Compound & Space group & Theory & Remark & Result \\
\hline
Zr3Ru4Ga & C2/m & DFT-r2SCAN & - & cell volume (Z = 2) 261.3 Å³ \\
YScGa4N6 & Cm & DFT-PBEsol & - & unit cell volume (Z = 2) 304.1 Å³ \\
C17H10N5O8Se4 & P-1 & r²SCAN+D3(BJ) & - & cell volume V 1053 Å³; number of atoms in the cell 88; volume per atom 11.96 Å³ \\
Zn4STe3 & P3m1 & optB88-vdW & - & volume of the unit cell 220.3 Å³; number of formula units Z 1; volume per atom 27.54 Å³ \\
BaNi2Ge2O8 & P-1 & r²SCAN+U & - & unit cell volume 169.0 Å³; number of formula units Z 1 \\
Cu2BeGeS4 & I-4 & DFT-HSE06 & - & unit cell volume (Z = 2) 277.4 Å³; volume per atom 17.34 Å³ \\
vacancy-ordered double perovskite cesium chloroplatinate & - & DFT-PBEsol & - & unit-cell volume 1055 Å³; number of formula units Z 4; volume per atom 29.32 Å³ \\
Fe3Ir & Fm-3m & DFT-r2SCAN & - & volume of the conventional unit cell 203.0 Å³; number of formula units Z 4; volume per atom 12.69 Å³ \\
BaPt & Fm-3m & r²SCANh & - & unit-cell volume (Z = 4) 262.3 Å³; volume per atom 32.79 Å³ \\
HfTi2Mo9 & Immm & PET-MAD-S 1.6 (machine-learned potential) & - & conventional cell volume (Z = 2) 388.4 Å³ \\
LaYCo2Sn2C & Cm & DFT-r2SCAN & - & volume of the conventional unit cell 275.2 Å³; number of atoms in the cell 14; volume per atom 19.66 Å³ \\
Zr2Sb2S7 & Imm2 & r²SCAN+rVV10 & - & unit cell volume 563.6 Å³; number of formula units Z 2; volume per atom 25.62 Å³ \\
Al2SSe2 & Imm2 & DFT (LDA) & - & unit cell volume (Z = 2) 227.5 Å³ \\
MgBeSi2As4 & I-4 & DFT-r2SCAN & - & cell volume V 338.6 Å³; number of formula units Z 2 \\
Hg5STe4 & R3m & Stillinger-Weber (force field) & - & unit cell volume (hexagonal axes) 952.3 Å³; number of formula units Z 3; volume per atom 31.74 Å³ \\
Ru7Co & Fm-3m & DFT-HSE06 & - & unit cell volume 412.7 Å³; number of atoms in the cell 32 \\
CSi5 & I-4m2 & PET-OMat-S (machine-learned potential) & - & unit cell volume (12 atoms) 199.8 Å³ \\
Y4Mg3Rh & P4/mmm & DFT-r2SCAN & - & conventional cell volume 204.2 Å³; number of atoms in the cell 8 \\
Fe6Rh5Pd & Immm & DFT-r2SCAN & - & volume of the conventional unit cell (Z = 2) 323.8 Å³ \\
RbClF2 & I4/mcm & r²SCAN+rVV10 & - & cell volume (Z = 4) 317.3 Å³ \\
gamma-triphosphorus pentanitride & - & SevenNet-0 (machine-learned potential) & - & unit cell volume (Z = 2) 152.3 Å³ \\
K3Ag2CeCl9 & P-3m1 & r²SCAN+rVV10 & - & volume of the conventional unit cell 440.4 Å³; number of atoms in the cell 15 \\
UCuGa & P-62m & DFT-HSE06 & doubtful: it relaxed to a cell whose proportions differ from the given one's by over 8% & volume of the unit cell (Z = 3) 170.7 Å³ \\
PtNi2Si3 & P-4m2 & DFT-r2SCAN & - & volume of the conventional unit cell 81.68 Å³; number of formula units Z 1 \\